According to r²SCAN, La₂Rh₃ZnGa₄ [No. 115] has a ρλ figure of merit along the worst transport axis of 30.6 ×10⁻¹⁶ Ω m². According to HSE06, monoclinic barium bismuth oxide [No. 12] has an average distance d_avg from Bi to the 6 nearest atoms of 2.209 Å. At the r²SCAN level, LaZn3 [Cmcm] shows a compression modulus of 63 GPa. At the r²SCAN+rVV10 level, ordered Mg₀.₅Zn₀.₅Te [No. 122] (300 K) shows a κL of 12 W/(m·K), a phonon thermal conductivity of the isotopically pure crystal of 12 W/(m·K), a lattice thermal conductivity at a crystallite size of 100 nm of 4.0 W/(m·K), a lattice contribution to the thermal diffusivity of 9.3 mm²/s, a volumetric heat capacity at constant volume of 1.28 MJ/(m³ K) and a heat-capacity-weighted relative anharmonic linewidth (% of phonon frequency) of 0.99. At the r²SCAN+U shifted to the HSE06 gap level, NaFe3V3O12 [P1] shows a theoretical energy difference ΔE (absorption onset minus band gap) of 0.07 eV, an E_onset (direct absorption, α = 10/μm) of 3.53 eV, a direct-transition absorption coefficient α(589 nm) of 1.4 per μm and a photovoltaic efficiency limit of a 0.5 μm film from direct optical transitions of 23.8 %. At the r²SCAN level, Ta5Nb [Cmmm] shows an EFG Vzz (Nb) of 0.18 ×10²¹ V/m², a ηQ(Nb) of 0.82, a Nb NQCC (absolute value) of 1.36 MHz and a highest-frequency Nb NQR line of 0.214 MHz. At the r²SCAN level, D023 Pd₃In (biaxially strained by +2% in the (100) plane) shows a lowest ω_opt(Γ) (< 0 if imaginary) of 85.55 cm^-1. According to phonons at Γ and the response to a field (r²SCAN), alpha-magnesium dihydride (temperature: 300, bands: hse06, carriers: electrons, doping: 19) has an εs (AMSET input) of 9.3 and a ħω_po of 125 meV. At the r²SCAN+U level, Ac2CoScO6 [C2/m] shows a shortest Co–O distance of 1.92 Å, a shortest Sc–O distance of 2.06 Å and a shortest Ac–O distance of 2.60 Å. According to r²SCAN+rVV10, RbLaPo₂ [No. 166] has a VB1–VB2 splitting of 0.00 eV. According to MACE-MPA-0 (machine-learned potential), Zr4Ir4Cu4AlGa3 [P-43m] has a highest Γ-point phonon frequency of the simulation cell of 269.3 cm^-1 and an energy of mixing ΔE_mix (reference states: ZrIrCuAl and ZrIrCuGa, both in space group F4̄3m) of -1.689 meV per atom. At the HSE06 level, Mn₂F₅ [No. 15] shows a max. abs. magnetic moment per Mn atom (within atomic spheres) of 3.80 μ_B. At the r²SCAN+rVV10 level, C6H20N2O9Pt [P-1] shows a me* (DOS) of 15 m_e, an effective density of states in the conduction band at 300 K of 1.5e+21 cm⁻³, an energy separation to the next conduction band of 0.01 eV, an effective hole mass of 42 m_e, a valence band DOS mass of 16 m_e and an effective density of states for holes at T = 300 K of 1.6e+21 cm⁻³. At the r²SCAN level, WMnPt₆ [No. 123] shows a shear modulus of elasticity of 103 GPa, a Young's modulus (Y) of 272 GPa, a Poisson's ratio ν of 0.32, a D_calc of 19.3 g/cm^3, a modulus of hydrostatic compression of 252 GPa and an A^U of 0.48. At the HSE06 level, RbSr₂PuO₅ [No. 71] shows a theoretical smallest direct band-gap energy Eg,dir of 2.95 eV. At the r²SCAN level, Ca3InP3 [Pnma] shows an average phonon frequency of the Ca atoms of 169 cm^-1, an average phonon frequency of the In atoms of 123 cm^-1 and an average phonon frequency of the P atoms of 230 cm^-1. According to r²SCAN+rVV10, BaAgSnTe₃ [No. 11] has a per-atom electron population of the occupied Sn(5p) states of 2.0, a per-atom electron population of the occupied Te(5s) states of 1.8, a centre of gravity of the occupied Te 5s states with respect to the Fermi energy of -10.91 eV, a per-atom electron population of the occupied Te(5p) states of 4.7 and a centre of gravity of the occupied Te 5p states with respect to the Fermi energy of -2.24 eV. At the r²SCAN shifted to the HSE06 gap level, Cu2Ga2TeSe3 [C2] shows a theoretical energy difference ΔE (absorption onset minus band gap) of 0.08 eV, an E_onset (direct absorption, α = 10/μm) of 2.37 eV, a direct-transition absorption coefficient α(589 nm) of 6.3 per μm and a photovoltaic efficiency limit of a 0.5 μm film from direct optical transitions of 30.8 %. According to r²SCAN, NaSmSiO₄ [No. 62] has an electron band mass of 0.54 m_e. At the Stillinger-Weber (force field) level, ordered Hg₀.₄Zn₀.₆Se₀.₁S₀.₁Te₀.₈ [No. 8] shows a compression modulus of 51 GPa. According to r²SCAN+rVV10, CrVS₄ [No. 187] has a shortest Cr–S distance of 2.32 Å and a shortest V–S distance of 2.35 Å. At the r²SCAN level, a (001)-oriented surface of LaIr₂Si [No. 63] (LaIr₂Si-terminated, with LaIr₂Si beneath) shows a surface energy per unit area of 1.81 J/m². According to r²SCAN + spin-orbit coupling, conduction electrons in SrB₂S₄ [No. 14] has an absolute Seebeck coefficient S(T = 300 K) at doping level N = 1e+18 cm⁻³ of -596 μV K⁻¹, an absolute Seebeck coefficient S(T = 300 K) at doping level N = 1e+19 cm⁻³ of -400 μV K⁻¹, an absolute Seebeck coefficient S(T = 300 K) at doping level N = 1e+20 cm⁻³ of -218 μV K⁻¹ and an absolute Seebeck coefficient S(T = 300 K) at doping level N = 1e+21 cm⁻³ of -82 μV K⁻¹. According to PBEsol, HfNb₃C₄ [No. 221] has a lowest ω_opt(Γ) (< 0 if imaginary) of 185.2 cm^-1.